crystal; symmetry; system; theory; harmonic heat capacity at 298 K by a learned potential [J/(mol K)]
KSrAs; P6₃/mmc, No. 194; element: Sr; a learned potential, harmonic, at constant volume, on a structure that the potential relaxed and DFT didn't; 72.9
Rh3Te4; C2/m; element: Te; a learned potential, harmonic, at constant volume, on a structure that the potential relaxed and DFT didn't; 167.3